With r2SCAN+rVV10, we obtain for TiTe3 (space group Cmcm, No. 63) a N(E_F) including spin-orbit coupling of 0.32 per eV per atom.
Calculations on Pt4AgBi (space group F-43m, No. 216) with DFT-r2SCAN yield a N(E_F) including spin-orbit coupling of 0.83 per eV per atom.
With DFT-r2SCAN, we obtain for IrSnP (space group P21/c, No. 14) a N(E_F) including spin-orbit coupling of 0.31 per eV per atom.
Calculations on NbPd4Pt4 (space group I4/mmm) with DFT-r2SCAN yield a N(E_F) including spin-orbit coupling of 0.95 per eV per atom.
With DFT-r2SCAN, we obtain for CrRhPt2 (space group I-4m2, No. 119) a N(E_F) including spin-orbit coupling of 1.03 per eV per atom and an E_coh with spin-orbit coupling of 5.01 eV per atom.
With DFT-r2SCAN, we obtain for Sc3Co2Sn7 (space group Cmmm, No. 65) a N(E_F) including spin-orbit coupling of 0.57 per eV per atom.
Calculations on CuNiPuO6 (space group P42nm, No. 102) with r2SCAN+U yield a N(E_F) including spin-orbit coupling of 0.12 per eV per atom.
Calculations on LaPdAu2 (space group Pmmn, No. 59) with DFT-r2SCAN yield a N(E_F) including spin-orbit coupling of 0.35 per eV per atom.
Calculations on Hf5Mn4Fe (space group P4/mmm) with DFT-r2SCAN yield a N(E_F) including spin-orbit coupling of 0.87 per eV per atom and an E_coh with spin-orbit coupling of 4.80 eV per atom.
With DFT-r2SCAN, we obtain for Mg3Sc2TaN6 (space group C2/m, No. 12) a N(E_F) including spin-orbit coupling of 0.29 per eV per atom and an E_coh with spin-orbit coupling of 5.56 eV per atom.
Calculations on Ba3Pt4Ga4 (space group Cmcm, No. 63) with DFT-r2SCAN yield a N(E_F) including spin-orbit coupling of 0.42 per eV per atom.
Calculations on Ba2Ag3In4Sn (space group P-4m2) with DFT-r2SCAN yield a N(E_F) including spin-orbit coupling of 0.46 per eV per atom.
With DFT-r2SCAN, we obtain for Y6Al2Sn (space group Immm, No. 71) a N(E_F) including spin-orbit coupling of 0.68 per eV per atom.
With DFT-r2SCAN, we obtain for PaRu3 (space group Pm-3m, No. 221) a N(E_F) including spin-orbit coupling of 1.03 per eV per atom.
With DFT-r2SCAN, we obtain for TaVRuAl (space group F-43m, No. 216) a N(E_F) including spin-orbit coupling of 0.05 per eV per atom and an E_coh with spin-orbit coupling of 6.02 eV per atom.
With DFT-r2SCAN, we obtain for TaNbCrRu (space group P4mm, No. 99) a N(E_F) including spin-orbit coupling of 0.30 per eV per atom and an E_coh with spin-orbit coupling of 6.09 eV per atom.